Simulation summary

GGA-PBEsol gives orthorhombic WMo (#65) a wavenumber of the lowest-lying optical phonon at the Brillouin zone centre (negative if imaginary) of 144.7 cm-1, a direction-averaged CLTE at 300 K of 4.737 ppm/°C, a Grüneisen constant γ at 300 K of 1.696, a constant-pressure heat capacity (Cp) at 300 K of 47.88 J/(mol K) and an entropy at 298.15 K of 61.38 J/(mol K).
r²SCAN predicts that tetragonal CaPaV₂O₈ (#119) has a hull distance of 22 meV per atom, an E_coh of 6.53 eV per atom, a DOS(E_F) of 0.31 per eV per atom, a bare linear specific-heat coefficient γ_b of 8.8 mJ/(mol K²), a density of 5.13 g/cm3 and a formation enthalpy with spin-orbit coupling of -3.158 eV per atom.
r2SCAN+U predicts that grattarolaite (Fe₃O₃(PO₄)) (#160) has an isochoric molar heat capacity at 50 K of 28 J/(mol K), an isochoric molar heat capacity at 100 K of 76 J/(mol K), an isochoric molar heat capacity at 200 K of 148 J/(mol K), an isochoric molar heat capacity at 298 K of 191 J/(mol K), an isochoric molar heat capacity at 600 K of 244 J/(mol K) and an isochoric molar heat capacity at 1000 K of 263 J/(mol K).
PBEsol+DMFT predicts that cubic ZrV₄W (#216) has an electronic specific heat coefficient of 30.768 mJ/(mol K²).
r²SCAN gives rhombohedral LaWN₃ (#161) an entropy of lattice vibrations at 50 K of 9.5 J/(mol K), an entropy of lattice vibrations at 100 K of 32.5 J/(mol K), an entropy of lattice vibrations at 200 K of 75.5 J/(mol K), an entropy of lattice vibrations at 298 K of 110.5 J/(mol K), an entropy of lattice vibrations at 600 K of 185.0 J/(mol K) and an entropy of lattice vibrations at 1000 K of 245.5 J/(mol K).
PBEsol+DMFT predicts that Ti5Co4Al (P4/mmm) has an electronic specific heat coefficient of 53.47 mJ/(mol K²).
r²SCAN predicts that Sc6SeO12 (R-3) has an isochoric molar heat capacity at 50 K of 25 J/(mol K), an isochoric molar heat capacity at 100 K of 108 J/(mol K), an isochoric molar heat capacity at 200 K of 262 J/(mol K), an isochoric molar heat capacity at 298 K of 348 J/(mol K), an isochoric molar heat capacity at 600 K of 435 J/(mol K) and an isochoric molar heat capacity at 1000 K of 460 J/(mol K).
r²SCAN gives tetragonal Hf₂Pd₂Sn (#127) a hull distance of 65 meV per atom, an E_coh of 5.51 eV per atom, a DOS(E_F) of 0.40 per eV per atom, a bare linear specific-heat coefficient γ_b of 4.75 mJ/(mol K²), a density of 12.07 g/cm3 and a formation enthalpy with spin-orbit coupling of -0.671 eV per atom.
r2SCAN, harmonic, at constant volume gives monoclinic Rb₂Mg₂S₃ (#12) a harmonic phonon specific heat C_ph at 298 K using the r2SCAN functional of 160.3 J/(mol K).
r2SCAN, harmonic gives Lu15Co16Ni17 (F-43m) an edge wavenumber ratio ν_high/ν_low for the first gap in the r2SCAN lattice vibration spectrum (1 in the absence of a gap) of 1.03, a r2SCAN-calculated energy of zero-point motion of 29.0 meV per atom and a r2SCAN phonon entropy S_ph(298 K) of 1694 J/(mol K).
r2SCAN, harmonic, at constant volume predicts that TiS (P63/mmc) has a harmonic phonon specific heat C_ph at 298 K using the r2SCAN functional of 43.4 J/(mol K). Experimentally, it has a heat capacity of 11.495 cal/(mol K) (298 K).
PBEsol+DMFT gives tetragonal Co₂Ag₃Al₃ (#123) (at 7.5 GPa) an electronic specific heat coefficient of 17.552 mJ/(mol K²).
GGA-PBEsol gives trigonal Sc₂O₂Te (#164) a wavenumber of the lowest-lying optical phonon at the Brillouin zone centre (negative if imaginary) of 120.1 cm-1, a direction-averaged CLTE at 300 K of 10.32 ppm/°C, a CTE perpendicular to c at 300 K of 9.689 ppm/°C, a c-axis coefficient of thermal expansion (CTE) at 300 K of 11.58 ppm/°C, a Grüneisen constant γ at 300 K of 1.642 and a constant-pressure heat capacity (Cp) at 300 K of 107.75 J/(mol K).
r²SCAN gives orthorhombic Sc₇In₃N₂ (#65) a hull distance of 34 meV per atom, an E_coh of 4.86 eV per atom, a DOS(E_F) of 0.47 per eV per atom, a bare linear specific-heat coefficient γ_b of 13.3 mJ/(mol K²) and a density of 5.11 g/cm3.
r2SCAN+rVV10, harmonic, at constant volume predicts that trigonal In₂SbSe₂ (#164) has a harmonic phonon specific heat C_ph at 298 K using the r2SCAN functional of 120.0 J/(mol K).
PBEsol+DMFT gives hexagonal NbVP (#189) an electronic specific heat coefficient of 3.033 mJ/(mol K²).
PBEsol+DMFT predicts that orthorhombic MnFe₃Al₂ (#65) has an electronic specific heat coefficient of 74.40 mJ/(mol K²).
PBEsol+DMFT gives a film, in (001) orientation, of Pt₅Ni₄ (about 8 Å thick ({210} on the underlying cubic axes), with Au for the outermost Ni) an electronic specific heat coefficient of 40.131 mJ/(mol K²).
r²SCAN predicts that Y6Pd2O (P21/c) has a hull distance of 26 meV per atom, an E_coh of 5.09 eV per atom, a DOS(E_F) of 0.84 per eV per atom, a bare linear specific-heat coefficient γ_b of 17.82 mJ/(mol K²) and a density of 5.81 g/cm3.
r2SCAN+rVV10 predicts that triclinic Ag₄Cl₅ (#2) has a hull distance of 26 meV per atom, an E_coh of 2.78 eV per atom, a DOS(E_F) of 0.57 per eV per atom, a bare linear specific-heat coefficient γ_b of 12.06 mJ/(mol K²) and a density of 5.20 g/cm3.
r²SCAN predicts that hexagonal MnRhP (#189) has an isochoric molar heat capacity at 50 K of 15.6 J/(mol K), an isochoric molar heat capacity at 100 K of 40.2 J/(mol K), an isochoric molar heat capacity at 200 K of 61.2 J/(mol K), an isochoric molar heat capacity at 298 K of 68.1 J/(mol K), an isochoric molar heat capacity at 600 K of 72.9 J/(mol K) and an isochoric molar heat capacity at 1000 K of 74.1 J/(mol K).
r²SCAN gives rhombohedral Na₄RuH₆ (#167) an entropy of lattice vibrations at 50 K of 18 J/(mol K), an entropy of lattice vibrations at 100 K of 59 J/(mol K), an entropy of lattice vibrations at 200 K of 132 J/(mol K), an entropy of lattice vibrations at 298 K of 189 J/(mol K), an entropy of lattice vibrations at 600 K of 322 J/(mol K) and an entropy of lattice vibrations at 1000 K of 442 J/(mol K).
a learned potential, harmonic, on a structure that the potential relaxed and DFT didn't predicts that trigonal ScHf₂N₃ (#164) (element: Hf) has a MLIP ratio of the top to the bottom of the first phonon gap (1 if gapless) of 1.05, a zero-point energy from a machine-learned potential of 65.5 meV per atom, a S_vib (298 K, MLIP) of 114.0 J/(mol K), a Hf phonon band center (MLIP) of 149 cm-1 and an rms displacement of Hf along one axis at 298 K from a machine-learned potential of 0.048 Å.
r²SCAN predicts that trigonal K₃Nb₃O₆(BO₃)₂ (#157) has an entropy of lattice vibrations at 50 K of 34 J/(mol K), an entropy of lattice vibrations at 100 K of 118 J/(mol K), an entropy of lattice vibrations at 200 K of 284 J/(mol K), an entropy of lattice vibrations at 298 K of 418 J/(mol K), an entropy of lattice vibrations at 600 K of 702 J/(mol K) and an entropy of lattice vibrations at 1000 K of 940 J/(mol K).